Computed values

Crystal; Symmetry; System; Functional; Remark; Result
N14 O2 Pa9; No. 147; -; DFT (r2SCAN); -; "average QTAIM atomic volume of Pa 16.3 Å3; average QTAIM atomic volume of O 10.8 Å3; average QTAIM atomic volume of N 13.6 Å3"
strontium dysprosium plutonium oxide Sr2DyPuO6; No. 14; -; r²SCAN+U; -; "strontium electric field gradient (V_zz) -5.30 ×10²¹ V/m²; η_Q(Sr) 0.22; magnitude of e²qQ/h at the Sr site 39.1 MHz; highest Sr NQR frequency 6.48 MHz"
In1 Si1 Te4 Tl1 Zn1; No. 23; +1.5% uniaxial strain along [100], other dimensions held; DFT (r2SCAN); -; theoretical smallest direct gap 0.520 eV
intermetallic MgRhCuGa; No. 216; -; BEEF-vdW; -; "density of electronic states g(E) within roughly 0.2 eV on either side of the Fermi level 0.437 states/eV per atom; mean magnitude of the group velocity on the Fermi surface 7.365 10⁵ m/s; intraband plasma frequency ω_p (isotropic average) 7.109 eV; product of resistivity and electron mean free path, averaged over directions 7.994 10⁻¹⁶ Ω m²"
Rb2Te2O7; Pbam; -; DFT (r2SCAN); -; "E above hull 0.0 meV/atom; cohesive energy of the solid 3.71 eV per atom; density ρ 5.26 g cm⁻³; formation energy E_f calculated with spin–orbit coupling (SOC) -1.337 eV per atom"
C6H8Mn3O10P2; No. 14; -; r²SCAN+rVV10; -; magnetization M 0.17 μB/atom
Nb6MnGa2; P-62m; -; DFT (r2SCAN); -; "Curie temperature 137 K; mean-field estimate of the ordering temperature 240 K; Weiss temperature θ_W 240 K; magnon band width 171 meV"
intermetallic AcScPd2Ga2; No. 164; -; DFT (r2SCAN); -; "Bader partial charge averaged over Ac sites 1.67 e; Bader partial charge averaged over Sc sites 1.56 e; Bader partial charge averaged over Pd sites -1.31 e; Bader partial charge averaged over Ga sites -0.30 e"
Ag1 Cd1 Cu1 Se4 Si1; No. 82; on the lattice of AgCuZnSiSe4; SCAN+rVV10; -; theoretical band-gap energy 0.88 eV
intermetallic TaNi2; No. 65; -; DFT (r2SCAN); -; lowest Γ-point phonon frequency excluding acoustic modes (imaginary reported as negative) 97.18 cm-1
YTiSbO6; P312; -; DFT (r2SCAN); -; "Ti–O nearest-neighbor distance 1.97 angstrom; Sb–O nearest-neighbor distance 1.98 angstrom; Y–O nearest-neighbor distance 2.31 angstrom"
silver tin fluoride AgSnF5; No. 15; valence-band holes; r²SCAN + SOC; The holes are so heavy that they may hop rather than move in bands, which the calculation assumes; "Seebeck coefficient at 300 K and a carrier concentration of 1e+18 cm⁻³ 811 uV/K; Seebeck coefficient at 300 K and a carrier concentration of 1e+19 cm⁻³ 613 uV/K; Seebeck coefficient at 300 K and a carrier concentration of 1e+20 cm⁻³ 415 uV/K; Seebeck coefficient at 300 K and a carrier concentration of 1e+21 cm⁻³ 222 uV/K"